Simulation summary

Compound	Symmetry	Functional	Remark	Result
CuMg2InS4	I-42m	r²SCAN with spin–orbit coupling	-	Seebeck coefficient S of the undoped material at 900 K -726 μV K⁻¹
Cs$_2$In$_3$	I4/mmm, #139	HSE06 with spin–orbit coupling	-	thermoelectric power of the undoped crystal parallel to the a axis at 300 K -261 μV K⁻¹; thermoelectric power of the undoped crystal parallel to the a axis at 600 K -152 μV K⁻¹; thermoelectric power of the undoped crystal parallel to the a axis at 900 K -111 μV K⁻¹; undoped c-axis Seebeck coefficient at 300 K 82 μV K⁻¹; undoped c-axis Seebeck coefficient at 600 K -175 μV K⁻¹; undoped c-axis Seebeck coefficient at 900 K -220 μV K⁻¹
CdAlAsSe	R3m, #160	r²SCAN with spin–orbit coupling	-	thermoelectric power of the undoped crystal parallel to the a axis at 900 K -525 μV K⁻¹; undoped c-axis Seebeck coefficient at 900 K -773 μV K⁻¹
Ag$_5$(PO$_4$)Se	P4/nmm, #129	r²SCAN with spin–orbit coupling	The undoped crystal's own electrons and holes change the coefficient by 10 μV/K or more up to 10¹⁸ per cm³ at 600 K and up to 10¹⁹ at 900 K, and the second set's often at heavier doping and lower temperature too. Those values hang on the gap, and on giving electrons and holes the same relaxation time. r2SCAN usually makes a gap too narrow. HSE06 gives these bands a gap of 1.34 eV	thermoelectric power of the undoped crystal parallel to the a axis at 600 K -76 μV K⁻¹; thermoelectric power of the undoped crystal parallel to the a axis at 900 K -28 μV K⁻¹; undoped c-axis Seebeck coefficient at 600 K -360 μV K⁻¹; undoped c-axis Seebeck coefficient at 900 K -275 μV K⁻¹
AgScTe$_2$	P$\bar{3}$m1, #164	HSE06 with spin–orbit coupling	-	thermoelectric power of the undoped crystal parallel to the a axis at 300 K 424 μV K⁻¹; thermoelectric power of the undoped crystal parallel to the a axis at 600 K 183 μV K⁻¹; thermoelectric power of the undoped crystal parallel to the a axis at 900 K 97 μV K⁻¹; undoped c-axis Seebeck coefficient at 300 K 209 μV K⁻¹; undoped c-axis Seebeck coefficient at 600 K 96 μV K⁻¹; undoped c-axis Seebeck coefficient at 900 K 108 μV K⁻¹
BiGeTe$_3$	P$\bar{3}$1m, #162	r²SCAN with spin–orbit coupling	The undoped crystal's own electrons and holes change the coefficient by 10 μV/K or more up to 10¹⁸ per cm³ at 300 K, up to 10¹⁹ at 600 K and up to 10²⁰ at 900 K, and the second set's often at heavier doping and lower temperature too. Those values, of which some even have their sign reversed, hang on the gap, and on giving electrons and holes the same relaxation time. r2SCAN usually makes a gap too narrow. HSE06 gives these bands a gap of 0.08 eV	thermoelectric power of the undoped crystal parallel to the a axis at 300 K -122 μV K⁻¹; thermoelectric power of the undoped crystal parallel to the a axis at 600 K -101 μV K⁻¹; thermoelectric power of the undoped crystal parallel to the a axis at 900 K -77 μV K⁻¹; undoped c-axis Seebeck coefficient at 300 K 81 μV K⁻¹; undoped c-axis Seebeck coefficient at 600 K 86 μV K⁻¹; undoped c-axis Seebeck coefficient at 900 K 42 μV K⁻¹
Sc$_2$Rh$_5$GeB$_2$	P4/mbm, #127	r²SCAN with spin–orbit coupling	The undoped crystal's own electrons and holes change the coefficient by 10 μV/K or more up to 10²¹ per cm³ at 300 K, up to 10²¹ at 600 K and up to 10²¹ at 900 K, and the second set's often at heavier doping and lower temperature too. Those values, of which some even have their sign reversed, hang on the overlap, and on giving electrons and holes the same relaxation time. r2SCAN can close a real gap. HSE06 gives these bands no gap	thermoelectric power of the undoped crystal parallel to the a axis at 300 K -11 μV K⁻¹; thermoelectric power of the undoped crystal parallel to the a axis at 600 K -25 μV K⁻¹; thermoelectric power of the undoped crystal parallel to the a axis at 900 K -38 μV K⁻¹; undoped c-axis Seebeck coefficient at 300 K -13 μV K⁻¹; undoped c-axis Seebeck coefficient at 600 K -24 μV K⁻¹; undoped c-axis Seebeck coefficient at 900 K -33 μV K⁻¹
BaYAgSe3	Cmcm	HSE06 with spin–orbit coupling	-	thermoelectric power of the undoped crystal parallel to the a axis at 900 K -339 μV K⁻¹; Seebeck tensor component S$_{bb}$ at 900 K without doping -186 μV K⁻¹; undoped c-axis Seebeck coefficient at 900 K 274 μV K⁻¹
Sr4PtTi3O12	P4/m	r²SCAN with spin–orbit coupling	The undoped crystal's own electrons and holes change the coefficient by 10 μV/K or more up to 10¹⁸ per cm³ at 900 K, and the second set's often at heavier doping and lower temperature too. Those values hang on the gap, and on giving electrons and holes the same relaxation time. r2SCAN usually makes a gap too narrow. HSE06 gives these bands a gap of 2.66 eV	Seebeck coefficient S of the undoped material at 900 K -699 μV K⁻¹
HfGeTe4	Cmc21	HSE06 with spin–orbit coupling	-	thermoelectric power of the undoped crystal parallel to the a axis at 300 K -262 μV K⁻¹; thermoelectric power of the undoped crystal parallel to the a axis at 600 K -210 μV K⁻¹; thermoelectric power of the undoped crystal parallel to the a axis at 900 K -122 μV K⁻¹; Seebeck tensor component S$_{bb}$ at 300 K without doping -46 μV K⁻¹; Seebeck tensor component S$_{bb}$ at 600 K without doping 24 μV K⁻¹; Seebeck tensor component S$_{bb}$ at 900 K without doping 41 μV K⁻¹
Cu$_2$ZnSiTe$_3$S	Cm, #8	HSE06 with spin–orbit coupling	-	Seebeck coefficient S of the undoped material at 600 K -208 μV K⁻¹; Seebeck coefficient S of the undoped material at 900 K -174 μV K⁻¹
HgCdSeS	R3m, #160	r²SCAN with spin–orbit coupling	The undoped crystal's own electrons and holes change the coefficient by 10 μV/K or more up to 10¹⁸ per cm³ at 300 K, up to 10¹⁹ at 600 K and up to 10²⁰ at 900 K, and the second set's often at heavier doping and lower temperature too. Those values, of which some even have their sign reversed, hang on the gap, and on giving electrons and holes the same relaxation time. r2SCAN usually makes a gap too narrow. HSE06 gives these bands a gap of 0.58 eV	Seebeck coefficient S of the undoped material at 300 K -194 μV K⁻¹; Seebeck coefficient S of the undoped material at 600 K -121 μV K⁻¹; Seebeck coefficient S of the undoped material at 900 K -98 μV K⁻¹
CdAl4Sb4S	R3m	r²SCAN with spin–orbit coupling	The undoped crystal's own electrons and holes change the coefficient by 10 μV/K or more up to 10¹⁸ per cm³ at 900 K, and the second set's often at heavier doping and lower temperature too. Those values hang on the gap, and on giving electrons and holes the same relaxation time. r2SCAN usually makes a gap too narrow. HSE06 gives these bands a gap of 1.14 eV	Seebeck coefficient S of the undoped material at 600 K -196 μV K⁻¹; Seebeck coefficient S of the undoped material at 900 K -158 μV K⁻¹
1T-HfS$_2$	P$\bar{3}$m1, #164	HSE06 with spin–orbit coupling	-	thermoelectric power of the undoped crystal parallel to the a axis at 900 K -648 μV K⁻¹; undoped c-axis Seebeck coefficient at 900 K 991 μV K⁻¹
monoclinic SnHgCu2SeS3	No. 8	HSE06 with spin–orbit coupling	-	intrinsic Seebeck coefficient along the direction of highest electrical conductivity at 600 K -365 μV K⁻¹; intrinsic Seebeck coefficient along the direction of highest electrical conductivity at 900 K -236 μV K⁻¹; intrinsic Seebeck coefficient along the second most conductive axis at 600 K -321 μV K⁻¹; intrinsic Seebeck coefficient along the second most conductive axis at 900 K -200 μV K⁻¹; thermopower S at 600 K (undoped, direction of third-highest electrical conductivity) -380 μV K⁻¹; thermopower S at 900 K (undoped, direction of third-highest electrical conductivity) -237 μV K⁻¹
LuAgSi	P$\bar{6}$2m, #189	r²SCAN with spin–orbit coupling	The undoped crystal's own electrons and holes change the coefficient by 10 μV/K or more up to 10²¹ per cm³ at 300 K, up to 10²¹ at 600 K and up to 10²¹ at 900 K, and the second set's often at heavier doping and lower temperature too. Those values, of which some even have their sign reversed, hang on the overlap, and on giving electrons and holes the same relaxation time. r2SCAN can close a real gap. HSE06 gives these bands no gap	thermoelectric power of the undoped crystal parallel to the a axis at 300 K -5 μV K⁻¹; thermoelectric power of the undoped crystal parallel to the a axis at 600 K 5 μV K⁻¹; thermoelectric power of the undoped crystal parallel to the a axis at 900 K 18 μV K⁻¹; undoped c-axis Seebeck coefficient at 300 K -18 μV K⁻¹; undoped c-axis Seebeck coefficient at 600 K -22 μV K⁻¹; undoped c-axis Seebeck coefficient at 900 K -17 μV K⁻¹
SrPd	Cmcm, #63	r²SCAN with spin–orbit coupling	The undoped crystal's own electrons and holes change the coefficient by 10 μV/K or more up to 10²¹ per cm³ at 300 K, up to 10²¹ at 600 K and up to 10²¹ at 900 K, and the second set's often at heavier doping and lower temperature too. Those values, of which some even have their sign reversed, hang on the overlap, and on giving electrons and holes the same relaxation time	thermoelectric power of the undoped crystal parallel to the a axis at 300 K -10 μV K⁻¹; thermoelectric power of the undoped crystal parallel to the a axis at 600 K -23 μV K⁻¹; thermoelectric power of the undoped crystal parallel to the a axis at 900 K -34 μV K⁻¹; Seebeck tensor component S$_{bb}$ at 300 K without doping 7 μV K⁻¹; Seebeck tensor component S$_{bb}$ at 600 K without doping -2 μV K⁻¹; Seebeck tensor component S$_{bb}$ at 900 K without doping -12 μV K⁻¹
6R-CaSi2	R-3m	HSE06 with spin–orbit coupling	-	Seebeck coefficient S of the undoped material at 300 K -11 μV K⁻¹; Seebeck coefficient S of the undoped material at 600 K -21 μV K⁻¹; Seebeck coefficient S of the undoped material at 900 K -28 μV K⁻¹
SrGa$_2$As$_2$	P2/m, #10	r²SCAN with spin–orbit coupling	The undoped crystal's own electrons and holes change the coefficient by 10 μV/K or more up to 10¹⁹ per cm³ at 900 K, and the second set's often at heavier doping and lower temperature too. Those values hang on the gap, and on giving electrons and holes the same relaxation time. r2SCAN usually makes a gap too narrow. HSE06 gives these bands a gap of 0.83 eV	intrinsic Seebeck coefficient along the direction of highest electrical conductivity at 600 K -429 μV K⁻¹; intrinsic Seebeck coefficient along the direction of highest electrical conductivity at 900 K -322 μV K⁻¹; intrinsic Seebeck coefficient along the second most conductive axis at 300 K -777 μV K⁻¹; intrinsic Seebeck coefficient along the second most conductive axis at 600 K 64 μV K⁻¹; intrinsic Seebeck coefficient along the second most conductive axis at 900 K 144 μV K⁻¹
ordered Ge$_{0.4375}$Si$_{0.5625}$	Pm, #6	r²SCAN with spin–orbit coupling	The undoped crystal's own electrons and holes change the coefficient by 10 μV/K or more up to 10¹⁸ per cm³ at 600 K and up to 10¹⁹ at 900 K, and the second set's often at heavier doping and lower temperature too. Those values hang on the gap, and on giving electrons and holes the same relaxation time. r2SCAN usually makes a gap too narrow. HSE06 gives these bands a gap of 0.95 eV	intrinsic Seebeck coefficient along the direction of highest electrical conductivity at 300 K 281 μV K⁻¹; intrinsic Seebeck coefficient along the direction of highest electrical conductivity at 600 K 101 μV K⁻¹; intrinsic Seebeck coefficient along the direction of highest electrical conductivity at 900 K 58 μV K⁻¹; intrinsic Seebeck coefficient along the second most conductive axis at 300 K -207 μV K⁻¹; intrinsic Seebeck coefficient along the second most conductive axis at 600 K -54 μV K⁻¹; intrinsic Seebeck coefficient along the second most conductive axis at 900 K -13 μV K⁻¹
Cu2GeS3	Imm2	r²SCAN with spin–orbit coupling	The undoped crystal's own electrons and holes change the coefficient by 10 μV/K or more up to 10²⁰ per cm³ at 300 K, up to 10²⁰ at 600 K and up to 10²¹ at 900 K, and the second set's often at heavier doping and lower temperature too. Those values, of which some even have their sign reversed, hang on the overlap, and on giving electrons and holes the same relaxation time. r2SCAN can close a real gap. HSE06 gives these bands a gap of 0.65 eV	thermoelectric power of the undoped crystal parallel to the a axis at 300 K 23 μV K⁻¹; thermoelectric power of the undoped crystal parallel to the a axis at 600 K -32 μV K⁻¹; thermoelectric power of the undoped crystal parallel to the a axis at 900 K -60 μV K⁻¹; Seebeck tensor component S$_{bb}$ at 300 K without doping -149 μV K⁻¹; Seebeck tensor component S$_{bb}$ at 600 K without doping -150 μV K⁻¹; Seebeck tensor component S$_{bb}$ at 900 K without doping -118 μV K⁻¹
YB4	P4/mbm	r²SCAN with spin–orbit coupling	The undoped crystal's own electrons and holes change the coefficient by 10 μV/K or more up to 10²¹ per cm³ at 300 K, up to 10²¹ at 600 K and up to 10²¹ at 900 K, and the second set's often at heavier doping and lower temperature too. Those values hang on the overlap, and on giving electrons and holes the same relaxation time. r2SCAN can close a real gap. HSE06 gives these bands no gap	Seebeck coefficient S of the undoped material at 300 K 2 μV K⁻¹; Seebeck coefficient S of the undoped material at 600 K 2 μV K⁻¹; Seebeck coefficient S of the undoped material at 900 K 2 μV K⁻¹
4H-SnSe$_2$	-	r²SCAN with spin–orbit coupling	The undoped crystal's own electrons and holes change the coefficient by 10 μV/K or more up to 10¹⁸ per cm³ at 600 K and up to 10¹⁹ at 900 K, and the second set's often at heavier doping and lower temperature too. Those values, of which some even have their sign reversed, hang on the gap, and on giving electrons and holes the same relaxation time. r2SCAN usually makes a gap too narrow. HSE06 gives these bands a gap of 1.03 eV	Seebeck coefficient S of the undoped material at 600 K -437 μV K⁻¹; Seebeck coefficient S of the undoped material at 900 K -323 μV K⁻¹
BaCaMgSb2	Cmc21	HSE06 with spin–orbit coupling	-	thermoelectric power of the undoped crystal parallel to the a axis at 300 K -801 μV K⁻¹; thermoelectric power of the undoped crystal parallel to the a axis at 600 K -476 μV K⁻¹; thermoelectric power of the undoped crystal parallel to the a axis at 900 K -362 μV K⁻¹; Seebeck tensor component S$_{bb}$ at 300 K without doping 183 μV K⁻¹; Seebeck tensor component S$_{bb}$ at 600 K without doping 56 μV K⁻¹